Computed values

| crystal | space group | method | result |
|---|---|---|---|
| TiPt₄Zn₃ | Pmma | r2SCAN | mean interband ε2 from 800 to 2500 nm 40 |
| ScPt₁₂Sn₃ | P4/mmm | HSE06 | density of states within about 0.4 eV of the Fermi level 0.346 states/eV per atom |
| InOF | Pmmn | r²SCAN+rVV10 | electrons per atom (filled shells, In 5s) 0.5; band centre from the valence band top (filled shells, In 5s) -4.93 eV; electrons per atom (filled shells, In 5p) 0.6; band centre from the valence band top (filled shells, In 5p) -3.32 eV; electrons per atom (filled shells, O 2p) 4.9; band centre from the valence band top (filled shells, O 2p) -1.77 eV |
| CsZn₄As₃ | P4/mmm | r2SCAN | mean on site force constant (Cs) 25 N/m; mean on site force constant (Zn) 69 N/m; mean on site force constant (As) 106 N/m |